Rb2LiVO4 (space group Cmc21) by DFT (r2SCAN) (remark: signs depend on the cell's orientation) -> SHG coefficient d31 2.51 pm/V, SHG coefficient d33 -1.33 pm/V, SHG coefficient d32 -0.60 pm/V
Rb₂Cs₂OAt₂ (space group I4/mmm) by DFT (r2SCAN) -> lattice parameter a 5.748 Å, c 19.21 Å, density 4.565 g cm⁻³, average nearest-neighbor distance 3.123 Å
MgCrBO4 (space group Pnma) by r²SCAN+U shifted to the HSE06 gap -> long-wavelength refractive index 1.84, ion-clamped dielectric constant 3.40, 589 nm refractive index 1.87, static electronic birefringence 0.073, Δn at 589 nm 0.079, ν_d 47
ScRbGeCl₆ (space group P312) by hybrid DFT (HSE06) (remark: doubtful: two programs disagree under PBEsol) -> c 7.261 Å
BiBaPO₆ (space group P312) by r²SCAN+D3(BJ)-ATM -> lowest zone-center optical phonon frequency (negative if imaginary) 95.29 cm-1, mean electronic dielectric constant ε_∞ 3.945, polarization-averaged long-wavelength refractive index 1.986, birefringence Δn (n_e − n_o) -0.340
Sm₇Li₈Ge₁₀ (space group Cmmm) by DFT (r2SCAN) -> Im ε_inter at ħω = 3 eV 14, Im ε_inter at ħω = 5 eV 9.0
Sn₂InSc (space group P4/mmm) by DFT (r2SCAN) -> optical absorption per unit volume of a small spherical particle in water between 400 and 700 nm 16 μm²/μm³, optical absorption per unit volume of a small spherical particle in water between 700 and 1350 nm 3.0 μm²/μm³
KRhGa2 (space group P4/nmm) by r²SCAN+rVV10 -> B_0 20 GPa
trigonal Si₃N₄(101̄0) deposited on loellingite FeAs₂(010) by r²SCAN+rVV10 -> work of interfacial separation 1.28 J/m2, shortest distance across the interface 1.94 Å, interface dipole (ID) -0.57 eV
NbK₃Te₄ (space group I4̄3m) by r²SCAN+rVV10 -> E above hull 20 meV per atom, atomisation energy per atom 3.38 eV atom⁻¹, density 3.96 g cm⁻³, formation energy per atom including spin-orbit coupling -0.934 eV atom⁻¹
PtRhW (space group Imm2) by DFT (r2SCAN) -> rigidity modulus 153 GPa, Young's modulus 394 GPa
glaserite-type V₂TmK₃O₈ by DFT (r2SCAN) -> m_e* (DOS) 2.9 m_0, effective density of states at the conduction band edge at room temperature 1.2e+20 cm⁻³, splitting between the lowest and second-lowest conduction bands 0.00 eV, hole effective mass 3.2 m_0, m*_DOS,h 9.2 m_0, N_v at room temperature 7e+20 cm⁻³
FeAt₃O₉ (space group P6₃) by DFT (r2SCAN) -> occupation n_3d per Fe atom 5.7, centroid of the occupied Fe 3d PDOS (E_VBM = 0) -4.25 eV, occupation n_6p per At atom 2.0, centroid of the occupied At 6p PDOS (E_VBM = 0) -5.62 eV, occupation n_2p per O atom 4.9, centroid of the occupied O 2p PDOS (E_VBM = 0) -2.94 eV
Ni₂LaP₂ (space group I4/mmm) by PBEsol+DMFT -> largest screened d-shell local moment in the paramagnetic phase 0.030 Bohr magnetons, instantaneous d-shell moment (maximum over sites) 0.983 Bohr magnetons, quasiparticle mass enhancement factor m*/m_b 1.180
Sr3Sc2O5Cl2 (space group I4/mmm) by r²SCAN shifted to the HSE06 gap -> index of refraction at 589 nm for light polarized perpendicular to the c-axis 1.89, refractive index at 589 nm for light polarized along c 1.88
WNi₂O₅ (space group P1̄) by r²SCAN+rVV10 -> formation enthalpy -1.80 eV atom⁻¹